[r2SCAN] CuMgGe3N5 (P21): calculated band gap = 1.0 eV
[r2SCAN+rVV10] molybdenum tetraboride (MoB4) (P-3m1, trigonal): volume = 9 Å³ per atom
[r2SCAN+rVV10] Sn2La6SbTe3 (C2/m, monoclinic): electrons per atom (filled shells, Sn 5p) = 3.0, band centre from the Fermi level (filled shells, Sn 5p) = -1.20 eV, electrons per atom (filled shells, Sb 5s) = 1.5, band centre from the Fermi level (filled shells, Sb 5s) = -9.10 eV, electrons per atom (filled shells, Sb 5p) = 3.7, band centre from the Fermi level (filled shells, Sb 5p) = -2.24 eV
[r2SCAN] Sn3Rh2Ba3 (Cmcm, orthorhombic): colour CIELAB (L*) = 72, colour CIELAB (a*) = 4, colour CIELAB (b*) = 3, colour CIELAB (C*) = 5